Simulation summary

## MoCrNiRh intermetallic (Pmmm)
DFT-r2SCAN results
Rh-site V_zz: 1.31 ×10²¹ V/m²
η_Q(Rh): 0.16

## MgLi2SiTe4 (I-42m), uniaxial ε_[100] = +2%, ε_⊥ = 0
MACE-MPA-0 (machine-learned potential) results
elastic strain energy: 1.498 meV/atom
uniaxial stress (tension positive): 0.779 GPa